{"formula": "YAl7N8", "sg": "Cm, #8", "xc": "GW (G0W0 from r²SCAN)", "quasiparticle weight at valence top": 0.79, "quasiparticle weight at conduction bottom": 0.83, "calculated band gap with spin-orbit coupling [eV]": 5.04}
{"formula": "TbCuS2", "sg": "P21/c", "xc": "GW (G0W0 from r²SCAN)", "quasiparticle weight at valence top": 0.73, "quasiparticle weight at conduction bottom": 0.79}